Calculated properties

| formula | space group | functional | result |
|---|---|---|---|
| NiB4O7 | P6522 | r2SCAN+U | conduction-band density-of-states effective mass 5.5 m_0; effective density of states in the conduction band at 300 K 3.2e+20 cm⁻³; energy difference from the first conduction band to the next with the same spin 0.00 eV; hole effective mass 27 m_0; valence band DOS mass 10 m_0; effective density of states at the valence band edge at 300 K 8.3e+20 cm⁻³ |
| Mg3CoO4 | Cmmm | r2SCAN+U | conduction-band density-of-states effective mass 14 m_0; effective density of states in the conduction band at 300 K 1.3e+21 cm⁻³; energy difference from the first conduction band to the next with the same spin 0.94 eV; hole effective mass 5.2 m_0; valence band DOS mass 11 m_0; effective density of states at the valence band edge at 300 K 8.6e+20 cm⁻³ |
| CsGa3S5 | P21/c | r2SCAN+rVV10 | conduction-band density-of-states effective mass 0.39 m_0; effective density of states in the conduction band at 300 K 6e+18 cm⁻³; energy distance from the lowest conduction band to the next 0.19 eV; hole effective mass 3.6 m_0; valence band DOS mass 4.1 m_0; effective density of states at the valence band edge at 300 K 2.1e+20 cm⁻³ |
| K2CrMoN4 | P1 | r2SCAN | conduction-band density-of-states effective mass 1.3 m_0; effective density of states in the conduction band at 300 K 3.7e+19 cm⁻³; energy difference from the first conduction band to the next with the same spin 0.05 eV; hole effective mass 1.2 m_0; valence band DOS mass 2.3 m_0; effective density of states at the valence band edge at 300 K 9e+19 cm⁻³ |
| Tl2CeCu2S4 | C2/m | r2SCAN | conduction-band density-of-states effective mass 25 m_0; effective density of states in the conduction band at 300 K 3.2e+21 cm⁻³; energy distance from the lowest conduction band to the next 0.00 eV; hole effective mass 2.0 m_0; valence band DOS mass 4.6 m_0; effective density of states at the valence band edge at 300 K 2.5e+20 cm⁻³ |
| C2H7Cl2MnNO2 | C2/c | r2SCAN+U+rVV10 | conduction-band density-of-states effective mass 8.4 m_0; effective density of states in the conduction band at 300 K 6.1e+20 cm⁻³; energy difference from the first conduction band to the next with the same spin 0.00 eV; hole effective mass 22 m_0; valence band DOS mass 15 m_0; effective density of states at the valence band edge at 300 K 1.5e+21 cm⁻³ |
| TiVI6 | P-31m | r2SCAN+U+rVV10 | conduction-band density-of-states effective mass 2.4 m_0; effective density of states in the conduction band at 300 K 9.3e+19 cm⁻³; energy difference from the first conduction band to the next with the same spin 0.11 eV; hole effective mass 2.0 m_0; valence band DOS mass 7.9 m_0; effective density of states at the valence band edge at 300 K 5.5e+20 cm⁻³ |
| CsSrNbO4 | P21/m | r2SCAN | conduction-band density-of-states effective mass 0.60 m_0; effective density of states in the conduction band at 300 K 1.2e+19 cm⁻³; energy distance from the lowest conduction band to the next 0.69 eV; hole effective mass 4.9 m_0; valence band DOS mass 10 m_0; effective density of states at the valence band edge at 300 K 8.2e+20 cm⁻³ |